SCAN+rVV10 predicts that a neutral Rb-on-Cs antisite in CsRb2MgBr5 (Immm) (36-atom cell, from the pure elements) (remark: doubtful: it includes the strain energy of another functional's geometry) has an E_f of 0.32 eV.
r²SCAN gives Fe2Zn (I41/amd) an EFG V_zz (Zn) of -2.01 ×10²¹ V/m², an asymmetry parameter η of the Zn EFG tensor of 0.14, an absolute value of eQV_zz/h at the zinc nucleus of 5.93 MHz and a Zn NQR frequency ν_NQR (highest line) of 1.77 MHz.
DSH predicts that GaAl2Sb3 (Cc, No. 9) has a calculated maximum gap around the Fermi energy of 1.637 eV and a calculated energy gap between occupied and unoccupied states of 1.637 eV.
HSE gives MnW2Cl10 (C2/c, No. 15) a calculated E_g (monolayer) of 0.75 eV.
r²SCAN gives Ni8InSn2 (Immm, No. 71) a total DOS at the Fermi energy calculated with SOC of 0.73 per eV per atom.
r2SCAN with spin–orbit coupling predicts that TiVSe3 (R-3) has a Ti orbital magnetic moment (spin quantization axis along c) of -0.002 μB, a V orbital magnetic moment (spin quantization axis along c) of -0.019 μB, a titanium orbital moment m_orb for S ∥ a of 0.001 μB and a vanadium orbital moment m_orb for S ∥ a of -0.018 μB.
HSE06 with spin–orbit coupling predicts that holes in Ba2CaWO6 (C2/m) has a thermoelectric power (TEP) at 600 K with doping of 1e+18 per cubic centimetre of 841 μV K⁻¹, a thermoelectric power (TEP) at 600 K with doping of 1e+19 per cubic centimetre of 643 μV K⁻¹, a thermoelectric power (TEP) at 600 K with doping of 1e+20 per cubic centimetre of 444 μV K⁻¹ and a thermoelectric power (TEP) at 600 K with doping of 1e+21 per cubic centimetre of 246 μV K⁻¹.
r2SCAN with HSE06's shift predicts that non-crystalline Ge-Sb-Te-Se (25 at.% Sb, 18 at.% Te and 13 at.% Se, balance Ge) (remark: a learned potential made the glass; this method failed a lab check: Tauc gap, between like materials) has a calculated Tauc bandgap E_g of 0.406 eV.
r2SCAN+rVV10 predicts that Sc3AsSe6 (C2221) has a V/N of 24.5 A^3/atom.
r²SCAN gives Li4CuH5 (R-3m, No. 166) a V/N of 7.7 A^3/atom.
r2SCAN+rVV10 shifted to the HSE06 gap gives C15H17N3 (P-1, No. 2) a photon energy at which the direct absorption coefficient reaches 1 μm⁻¹ of 3.60 eV, a calculated optical absorption onset relative to E_g of 0.05 eV, a photon energy at which the direct absorption coefficient reaches 10 μm⁻¹ of 3.63 eV, a direct optical absorption coefficient α at λ = 589 nm of 0.00 per μm and a theoretical maximum power conversion efficiency of a 0.5 μm thick solar cell from direct absorption of 0.9 %.
optB88-vdW gives AgIn2AsS2 (I-4m2, No. 119) an E_f of -0.43 eV atom⁻¹.
HSE predicts that SrLaAl3O7 (Cmm2, No. 35) has an electronic contribution to the dielectric constant of 2.99, a n of 1.73, an optical birefringence of 0.034, a sub-bandgap reflectance of 0.072 and an electronic part of the polarisability (α_el) of 15.5 Å³ per formula unit.
r2SCAN+rVV10 predicts that PtI3 (C2/c) has a splitting of the top two valence bands of 0.01 eV.
r²SCAN gives Al2SnO4 (Ama2, No. 40) a magnetization M of 0.00 Bohr magnetons per atom.
r2SCAN with HSE06 band edges predicts that Li on Sr's site in Sr4RhTaO8 (Cmmm) (site 4j at 0 0.15 0.5) (remark: further charges may be stable) has a number of unpaired electrons in the 0 charge state of 1 and a number of unpaired electrons in the -1 charge state of 0.00.
r2SCAN+rVV10 with HSE06 band edges predicts that the point defect Eu_Ba in BaB2Se4 (Cccm, No. 66) (in the growth that favours it most) has a midgap formation energy of 0.24 eV.
r²SCAN gives Nd3NbO7 (Pnma) (at 600 K) an intragranular κ_lat along the a axis (grain size 100 nm) of 1.8 W m⁻¹ K⁻¹, a lattice contribution to the thermal conductivity along b within one grain of size 100 nm of 1.5 W m⁻¹ K⁻¹ and a κ_L along c in a single 100 nm grain of 1.4 W m⁻¹ K⁻¹.
r²SCAN predicts that TaNbAu8Ag2 (P4/mmm, No. 123) (+0.75% uniaxial strain along [001]) has a cell parameter a of 2.906 angstrom, a cell length c of 24.84 angstrom, a density of 16.35 g/cm3, an average nearest-neighbor distance ⟨d_NN⟩ of 2.889 angstrom, a shortest Ta–X distance (X in the first shell) of 2.866 angstrom and a longest Ta–X distance (X = first-shell neighbor) of 2.906 angstrom.
r2SCAN+rVV10 gives cubic TiPtSn(100)/cubic SnF3(100) an ideal work of separation of 0.894 J/m², a shortest nearest-neighbor distance across the interface of 2.02 angstrom and an interfacial dipole energy of -0.750 eV.
r2SCAN+SOC gives Hf2FeIr2NiAl2 (P-4m2) a magnetization M of 0.03 Bohr magnetons per atom.
r²SCAN predicts that Ac5Nb2O12 (C2/m, No. 12) has an EFG V_zz (Nb) of -9.43 ×10²¹ V/m², an asymmetry parameter η of the Nb EFG tensor of 0.43, an absolute value of eQV_zz/h at the niobium nucleus of 73.0 MHz and a Nb NQR frequency ν_NQR (highest line) of 12.0 MHz.
MACE-MPA-0 (machine-learned potential) gives BaSrAsI (R3m, No. 160) a lowest Γ-point phonon frequency excluding acoustic modes (imaginary reported as negative) of 51.31 cm⁻¹.
r2SCAN with spin–orbit coupling gives Mn5Ga2Si (I4/mmm, No. 139) an anisotropy constant K of 1.73 MJ/m³, a magnetic anisotropy energy (MAE) of 0.22 meV per magnetic atom, a μ₀H_K of 5.7 T, a dimensionless magnetic hardness (κ) of 1.93, a theoretical limit of the magnetic energy product (BH)_max of 116 kJ/m³ and a spin magnetization of 0.76 T.